DFT results

We ran r2SCAN with HSE06 band edges on an O monovacancy (V_O) in La3GaO6 (No. 36) (site 8b at 0.16 0.01 0.27, in the growth that favours it most) (remark: further charges may be stable) and found that its formation energy with Fermi level at valence band top (charge +2) is -4.98 eV, its formation energy with Fermi level at valence band top (charge +1) is -1.46 eV and its formation energy with Fermi level at valence band top (charge 0) is 3.18 eV.